First-principles data

According to DFT-r2SCAN, potassium dawsonite (KAl(CO3)(OH)2) has a mean electron mass of 0.63 electron masses.

According to r²SCAN+rVV10, NbSrTlS4 [P2_1/m] has a mean electron mass of 1.10 electron masses.